Simulation summary

SOGGA11 gives ordered In0.8Ga0.2P0.8As0.2 in R3m (remark: doubtful: the gap is so narrow that the bands may be crossed or inverted) a calculated E_gap of 0.1 eV.
HSE gives BiHgNa in F-43m a calculated E_gap of 0.0 eV.
HSE predicts that LiScCoSb in F-43m has a calculated E_gap of 1.3 eV.
r²SCAN predicts that ordered PbZr0.75Ti0.25O3 in Pm has a calculated E_gap of 3.3 eV.
HSE predicts that Ti2Ru in P4/mmm has a calculated E_gap of 0.0 eV.
HSE12s predicts that Ga3N2P in R32 (on the lattice of Ga3N2As) has a calculated E_gap of 2.9 eV.
GW (G0W0@PBEsol) gives N2O in Pnma (at 2 GPa) a calculated E_gap of 10.1 eV.
DD-RSH-CAM predicts that Zn3Mg3S2Te3Se in Cm has a calculated E_gap of 2.9 eV.
HSE gives Al5In2P5Sb2 in R3m (-3% uniaxial strain along [11-20]) a calculated E_gap of 0.5 eV.
HSE gives a (11-20)-oriented surface of Zn2MgN2 in P-3m1 (8.3 Å film) a calculated E_gap of 1.1 eV.
an optimally tuned hybrid with spin-orbit coupling gives tetragonal ZrOS a calculated E_gap of 1.7 eV.
r²SCAN+rVV10 gives HfSc2Se6 in P-31m a calculated E_gap of 0.0 eV.
HSE gives a statistically disordered mixed crystal of V0.5Rh1.5O3 in R-3c a calculated E_gap of 2.5 eV.
HSE predicts that SnTlEuNa in F-43m has a calculated E_gap of 0.1 eV.
HSE predicts that BiAl(BO3)2 in C2 has a calculated E_gap of 5.5 eV.
HSE predicts that TlCeSiS4 in P-1 has a calculated E_gap of 3.3 eV.
r²SCAN predicts that Zr3TaGa2 in Fmm2 has a calculated E_gap of 0.0 eV.
r²SCAN predicts that ZnNiFe2N in P4/mmm has a calculated E_gap of 0.0 eV.
r²SCAN+rVV10 gives TcPa4Te2Se in P2/m a calculated E_gap of 0.0 eV.
r²SCAN predicts that GeC in P4_2/mnm has a calculated E_gap of 2.5 eV.
r²SCAN gives Ti2TaGaC2 in P63/mmc a calculated E_gap of 0.0 eV.
HSE predicts that tangeite (CaCuVO5H) has a calculated E_gap of 3.7 eV.
r²SCAN+SOC predicts that Sn2Ru2LaY in P4mm has a calculated E_gap of 0.0 eV.
HSE gives Zr2AgS4 in Fd-3m a calculated E_gap of 0.0 eV.
HSE gives Al2GaYN4 in Pmm2 a calculated E_gap of 3.0 eV.
HSE gives KTl4Cl5 in Immm a calculated E_gap of 3.4 eV.
r²SCAN predicts that Au4HfLu in P4/mmm has a calculated E_gap of 0.0 eV.
HSE gives C15H16N2OS in P21 a calculated E_gap of 4.2 eV.
r²SCANh gives TiTeO4 in Pna2_1 a calculated E_gap of 3.2 eV.
GGA-PBEsol gives ZnRuY2C in P4/mmm (+2% biaxial strain in the (100) plane, other dimensions held) a calculated E_gap of 0.0 eV.
HSE predicts that MgSiB3 in P-3m1 has a calculated E_gap of 2.1 eV.
HSE06+D3 gives Sn25In2S51 in P3 a calculated E_gap of 0.6 eV.